First-principles data

tetragonal AuCu$_{2}$NiSn$_{8}$ (I4/mmm, #139)
functional: SevenNet-l3i5 (machine-learned potential)
unit cell volume: 561.0 Å³
number of formula units Z: 2
volume per atom: 23.38 Å³

Na2Be2AsP (Pmmn)
functional: DFT (r2SCAN)
unit cell volume: 214.2 Å³
number of formula units Z: 2

orthorhombic Cd$_{5}$HgSTe$_{5}$ (Pmm2, #25)
functional: Stillinger-Weber (force field)
cell volume: 387.5 Å³
number of atoms in the cell: 12

tetragonal AsCaCu (I4$_{1}$md, #109)
functional: DFT (r2SCAN)
unit-cell volume: 242.3 Å³
number of formula units Z: 4

monoclinic CHgN$_{2}$ (P2$_{1}$/c, #14)
functional: r²SCAN+rVV10
unit cell volume (Z = 4): 240.3 Å³

LiY3Pd2Ag2 (R-3m)
functional: DFT (PBE)
volume of the unit cell (hexagonal axes): 561.9 Å³
number of formula units Z: 3
volume per atom: 23.41 Å³

tetragonal B$_{2}$IrN$_{2}$RhY$_{2}$ (P$\bar{4}$m2, #115)
functional: DFT (r2SCAN)
conventional cell volume: 102.3 Å³
number of atoms in the cell: 8
volume per atom: 12.79 Å³

rhombohedral Al$_{2}$BInP$_{4}$ (R3m, #160)
functional: DFT (LDA)
conventional cell volume (hexagonal axes): 455.0 Å³
number of atoms in the cell: 24

tetragonal AgB (I4/mmm, #139)
functional: DFT (r2SCAN)
cell volume: 114.3 Å³
number of atoms in the cell: 8

monoclinic Ni$_{3}$O$_{8}$Pa$_{2}$ (C2/m, #12)
functional: r²SCAN+U
unit cell volume: 316.2 Å³
number of formula units Z: 2

ZrSnO4 (I41md)
functional: MACE-MPA-0+D3(BJ) (machine-learned potential)
unit-cell volume (Z = 4): 308.8 Å³

triclinic C$_{10}$H$_{9}$BrN$_{2}$O$_{3}$ (P$\bar{1}$, #2)
functional: r²SCAN+rVV10
cell volume V: 498.0 Å³
number of atoms in the cell: 50
volume per atom: 9.960 Å³

La2O3 (Pnma)
functional: DFT (r2SCAN)
unit cell volume: 318.4 Å³
number of atoms in the cell: 20

cubic CoCr$_{2}$ (Fd$\bar{3}$m, #227)
functional: AM05
unit cell volume: 265.0 Å³
number of atoms in the cell: 24

tetragonal Mn$_{5}$MoV$_{4}$ (P4/mmm, #123)
functional: DFT (r2SCAN)
unit cell volume (10 atoms): 133.7 Å³
volume per atom: 13.37 Å³

monoclinic Hf$_{2}$S$_{3}$Se (Pm, #6)
functional: r²SCAN+D3(BJ)-ATM
unit-cell volume: 140.1 Å³
number of formula units Z: 1

hexagonal CrHI (P6$_{3}$/mmc, #194)
functional: SevenNet-0 (machine-learned potential)
unit cell volume: 127.6 Å³
number of formula units Z: 2

hexagonal Au$_{2}$Pb$_{3}$ (P6$_{3}$/mmc, #194)
functional: vdW-DF
conventional cell volume: 299.6 Å³
number of atoms in the cell: 10

tetragonal AgCaGa$_{3}$ (I4mm, #107)
functional: PET-OMat-S (machine-learned potential)
unit cell volume (10 atoms): 207.4 Å³

monoclinic HfO$_{4}$Sn (P2/c, #13)
functional: HSEsol
conventional cell volume: 141.7 Å³
number of atoms in the cell: 12

hexagonal CoMoRu$_{2}$ (P$\bar{6}$m2, #187)
functional: MACE-MPA-0 (machine-learned potential)
unit cell volume (Z = 1): 54.29 Å³
volume per atom: 13.57 Å³

Pu2Pt2Ga (P4/mbm)
functional: PET-OMat-S (machine-learned potential)
remark: not the ground state
conventional cell volume (Z = 2): 215.6 Å³
volume per atom: 21.56 Å³

Ta4AlGe (I422)
functional: PET-MAD-S 1.6 (machine-learned potential)
volume of the unit cell: 201.5 Å³
number of atoms in the cell: 12

rhombohedral AsCs$_{3}$Ga$_{3}$H$_{3}$Sb$_{2}$ (R3, #146)
functional: PBE0-1/3
unit-cell volume (hexagonal axes, Z = 3): 969.3 Å³